DFT results

Task: estimate the HSE06 result for monoclinic CaMgB2O5 (space group No. 14).
Answer: calculated band gap 7.36 eV

Q: What does r²SCAN give for tetragonal ZrMoN (space group No. 129)?
A: The resistivity times mean free path along worst axis is 13.2 ×10⁻¹⁶ Ω m².

Q: What does r²SCAN+U give for SnGeVO6 (space group P42nm) (at 300 K)?
A: The median free path (heat carriers) is 59 nm, the median speed (heat carriers) is 4.1 km/s and the median lifetime (heat carriers) is 11 ps.

Task: estimate the r²SCAN+rVV10 result for tetragonal ZrP2Se6 (space group No. 84).
Answer: mean Bader basin volume (Zr) 13.9 Å³, mean Bader basin volume (P) 14.4 Å³ and mean Bader basin volume (Se) 32.7 Å³